r2SCAN run on tetragonal FePt₈ (space group I4/mmm) finished: magnetic moment = 5.97 μB/formula unit
PBEsol run on ZrVIrSi2 (space group I-4m2) (remark: another spin order may be lower) finished: magnetic moment = 2.16 μB/formula unit
r2SCAN run on LuBi2O4Br (space group P4/mmm) finished: magnetic moment = 0.00 μB/formula unit
PBEsol run on CoNi3In2 (space group Cm) (remark: another spin order may be lower) finished: magnetic moment = 1.45 μB/formula unit
r2SCAN+rVV10 run on monoclinic K₂Ni₄GeP₃ (space group Pm) finished: magnetic moment = 0.00 μB/formula unit
r2SCAN run on PbGa2O4 (space group Ama2) finished: magnetic moment = 0.00 μB/formula unit
r2SCAN+rVV10 run on triclinic Pb₂₇Ti₂TaO₃₃ (space group P1) finished: magnetic moment = 0.00 μB/formula unit
r2SCAN+U+rVV10 run on monoclinic V₆O₅F₁₉ (space group Cm) finished: magnetic moment = 0.00 μB/formula unit
r2SCAN run on Ba2MgAl5Si2 (space group P-4m2) finished: magnetic moment = 0.00 μB/formula unit
r2SCAN run on Li2Mn3Ga2Te8 (space group P-4) finished: magnetic moment = 13.00 μB/formula unit
r2SCAN run on orthorhombic EuPtTlSn (space group Cmc2₁) finished: magnetic moment = 7.01 μB/formula unit
r2SCAN run on BiCdO2Br (space group C2/m) finished: magnetic moment = 0.00 μB/formula unit
PBE+U run on monoclinic SnV₃O₇ (space group P2₁/m) (remark: another spin order may be lower) finished: magnetic moment = 3.00 μB/formula unit
r2SCAN+rVV10 run on hexagonal calcium chloride hydroxide (space group P6₃mc) finished: magnetic moment = 0.00 μB/formula unit
r2SCAN run on Co3PdH (space group Pm-3m) finished: magnetic moment = 5.59 μB/formula unit
r2SCAN+U run on orthorhombic CuTa₁₂Mo₁₁O₄₈ (space group Cmmm) finished: magnetic moment = 0.00 μB/formula unit
r2SCAN run on cubic triberyllium dinitride (space group Ia3̄d) finished: magnetic moment = 0.00 μB/formula unit
PBE run on tetragonal Mn₂Pd (space group I4/mmm) finished: magnetic moment = 0.00 μB/formula unit
r2SCAN run on monoclinic Ba₈In₂Ga (space group C2/m) finished: magnetic moment = 1.07 μB/formula unit
HSE06 run on Sr3AlO4F (space group I4/mcm) finished: magnetic moment = 0.00 μB/formula unit
r2SCAN run on rhombohedral Ca₃CoNi₇Cu (space group R3m) finished: magnetic moment = 3.77 μB/formula unit
r2SCAN run on hexagonal W₂Re₅CN₂ (space group P6̄m2) finished: magnetic moment = 0.00 μB/formula unit
r2SCAN run on monoclinic HfTa₃N₆ (space group P2₁/m) finished: magnetic moment = 0.00 μB/formula unit
HSE06 run on rhombohedral Sr₇CdAl₁₂O₂₄Se₂ (space group R3m) finished: magnetic moment = 0.00 μB/formula unit